rhombohedral Sr2CaAl9 in R-3m by r2SCAN => plasma frequency 4.07 eV, rms Fermi velocity 5.92 ×10⁵ m/s, resistivity times mean free path 19.0 ×10⁻¹⁶ Ω m², lowest plasma frequency 3.81 eV, highest plasma frequency 4.20 eV, resistivity times mean free path along best axis 18.2 ×10⁻¹⁶ Ω m²
monoclinic Ba5CAs2 in P21 by r2SCAN => formation energy -0.83 eV per atom
Rh2O3(II)-type In2O3, Li interstitial (Li_i) by r2SCAN with HSE06 band edges => transition level above valence band (+1/0) 2.46 eV, transition level below conduction band (+1/0) 0.01 eV
CoMnP2O7 in P1 by r2SCAN+U => elastic constant (C24) 0.7 GPa, elastic constant (C25) 8.9 GPa, elastic constant (C26) 20.2 GPa, elastic constant (C34) 17.7 GPa, elastic constant (C35) 20.4 GPa, elastic constant (C36) 7.8 GPa
KLaO2(10-14) on a SrS(100) substrate by r2SCAN+rVV10 => work of separation 0.42 J/m², shortest distance across 2.52 Å, interface dipole -0.94 eV
rhombohedral AgCu(SO4)2 in R-3 by r2SCAN+U => mean spins with what they induce (Cu) 2 μB
monoclinic Hf2Sb3Te in Cm by r2SCAN+rVV10 => colour CIELAB (L*) 75, colour CIELAB (a*) -3, colour CIELAB (b*) 1, colour CIELAB (C*) 4
FeNiRh4Al2 in P4/mmm, (101) surface, ending in FeNi over 2 Rh and, on the other side, ending in 2 Rh over 2 Al by r2SCAN => mean surface energy 2.57 J/m², mean tensile surface stress averaged over directions 2.4 N/m
tetragonal V2Pd3 in I4/mmm, (110) surface, d_slab = 7.6 Å by r2SCAN (remark: doubtful) => magnetic moment 0.15 μB per atom
rhombohedral NpSnCl6 in R-3 by r2SCAN+rVV10 shifted to the HSE06 gap => calculated onset above band gap 0.20 eV, onset of direct absorption at 10 per μm 2.64 eV, direct absorption at 589 nm 0.00 per μm, efficiency of an ideal solar cell 0.5 μm thick by direct absorption 10.0 %
orthorhombic Ba3AgGa2 in Cmmm by r2SCAN => reflectance (450 nm) 52 %, reflectance (550 nm) 55 %, reflectance (633 nm) 60 %, reflectance (650 nm) 61 %
cubic Sc4C3 in I-43d, substitutional Al on the C site (Al_C) by r2SCAN with HSE06 band edges => transition level above valence band (0/-1) 0.11 eV, transition level below conduction band (0/-1) 0.90 eV
triclinic MgNiIn4Al4F30 in P-1 by r2SCAN+rVV10 => volume 12.0 Å³ per atom
monoclinic PbTe in Cm by r2SCAN+rVV10 shifted to the HSE06 gap => refractive index at 589 nm (at 10° from a) 5.49, refractive index at 589 nm (along b) 5.61, refractive index at 589 nm (nearly perpendicular to the ab plane) 5.90; vs observed: PbTe (Fm-3m): refractive index 5.7 (infrared)
orthorhombic W6CoPtNi4 in Amm2, under biaxial strain of -3% in the (100) plane by r2SCAN => density of states within about 0.4 eV of the Fermi level 0.753 states/eV per atom, energy relative to the unstrained cell 49.82 meV/atom, mean in-plane stress, positive in tension -20.58 GPa
hexagonal YPtZn in P-62m by r2SCAN => permittivity at 633 nm (ε1) -5.3, permittivity at 633 nm (ε2) 14